Computed values

[r²SCAN+rVV10] inverse spinel O4SnZn2 in P4_122, No. 91: elastic shear modulus = 64 GPa, Young's modulus of elasticity = 172 GPa